First-principles data

We ran GAM on Ti5Ge in Cmmm and found that its cell volume is 197.7 Å³ and its number of formula units Z is 2.
We ran PBEsol on cubic double perovskite Cs2AgInBr6 and found that its cell volume (Z = 4) is 1300 Å³.
We ran r2SCAN on KTiAs in P4/nmm and found that its cell volume (Z = 2) is 197.1 Å³ and its volume per atom is 32.85 Å³.
We ran r2SCAN on Cu2Se in P43212 and found that its cell volume is 196.1 Å³ and its number of atoms in the cell is 12.
We ran r2SCAN on IrZn2Al4 in Cmcm and found that its cell volume (Z = 4) is 426.4 Å³ and its volume per atom is 15.23 Å³.
We ran SevenNet-0 (machine-learned potential) on Rb3RhCl2F4 in C2/m and found that its cell volume (Z = 2) is 521.7 Å³.
When TaO2Cl2 in P-1 is calculated with r2SCAN+rVV10, the cell volume is 182.5 Å³ and the number of formula units Z is 2.
When AgAuPdSn in P3m1 is calculated with r2SCAN, the cell volume is 74.66 Å³ and the number of formula units Z is 1.
We ran LDA on rock salt PbTe and found that its cell volume (Z = 4) is 261.6 Å³.
We ran r2SCAN on MnFePd6 in P4/mmm and found that its cell volume is 117.0 Å³ and its number of atoms in the cell is 8.
We ran r2SCAN+rVV10 on K2BiInS4 in P2/c and found that its cell volume is 405.0 Å³ and its number of atoms in the cell is 16.
We ran WC on TiNbGa6 in P4/mmm and found that its cell volume (Z = 1) is 124.5 Å³.
We ran PBE on GaAl2PAs2 in P3m1 and found that its cell volume (Z = 1) is 136.0 Å³ and its volume per atom is 22.66 Å³.
We ran r2SCAN on Zr2CoCuSn2 in P3m1 and found that its cell volume is 112.1 Å³, its number of atoms in the cell is 6 and its volume per atom is 18.68 Å³.
When Ca2N2H in C2/c is calculated with BEEF-vdW, the cell volume (20 atoms) is 306.5 Å³.
When Ta2Nb5 in R-3m is calculated with r2SCAN+SOC, the cell volume (hexagonal axes) is 378.7 Å³ and the number of atoms in the cell is 21.
We ran r2SCAN on Sc2Ti3Ni4ZnSn5 in Imm2 and found that its cell volume (Z = 2) is 548.4 Å³.
We ran PBEsol on SnGeTiO6 in P312 and found that its cell volume (9 atoms) is 94.54 Å³.
We ran r2SCAN on WRh in Pmma and found that its cell volume is 175.4 Å³, its number of formula units Z is 6 and its volume per atom is 14.62 Å³.
We ran r2SCAN on Li2PtH2 in Immm and found that its cell volume is 98.70 Å³, its number of formula units Z is 2 and its volume per atom is 9.870 Å³.
We ran GAM on CsKMgSnS4 in I222 and found that its cell volume is 472.3 Å³ and its number of atoms in the cell is 16.
When In3Al2GaP3As3 in Cm is calculated with PET-OMAD-S (machine-learned potential), the cell volume is 577.7 Å³ and the number of formula units Z is 2.
When Pt2Sn2MoWS12 in C2 is calculated with r2SCAN+rVV10, the cell volume (36 atoms) is 760.1 Å³.
We ran SevenNet-0 (machine-learned potential) on monoclinic Bi2O3 and found that its cell volume is 342.6 Å³ and its number of formula units Z is 4.
When RbTaSe3 in P63mc is calculated with HSEsol, the cell volume (10 atoms) is 287.3 Å³.
When CaY2Zr2C3 in P63/mmc is calculated with r2SCAN, the cell volume is 310.2 Å³ and the number of atoms in the cell is 16.
We ran r2SCAN0 on CeB4 in P4/mbm and found that its cell volume (20 atoms) is 217.0 Å³.
When KB6 in Pm-3m is calculated with vdW-DF2, the cell volume (Z = 1) is 75.95 Å³.
When Nb4Pt4In3Ga in Pmm2 is calculated with r2SCAN+rVV10, the cell volume is 205.2 Å³ and the number of atoms in the cell is 12.
When W2Fe3Si in P63/mmc is calculated with r2SCAN, the cell volume (Z = 2) is 151.7 Å³ and the volume per atom is 12.64 Å³.
When ZnInON in P3m1 is calculated with HSE06, the cell volume (4 atoms) is 55.60 Å³ and the volume per atom is 13.90 Å³.
When Mg5HgO6 in C2/m is calculated with SevenNet-l3i5 (machine-learned potential), the cell volume is 256.7 Å³, the number of formula units Z is 2 and the volume per atom is 10.70 Å³.